When CrCoAs (space group P-62m) is calculated with r2SCAN, the Co quadrupolar coupling magnitude is 16.3 MHz and the maximum cobalt nuclear quadrupole resonance (NQR) frequency is 3.42 MHz. When Na4SnSe4 (space group #114) is calculated with r²SCAN+rVV10, the ΔE(VB1–VB2) is 0.00 eV.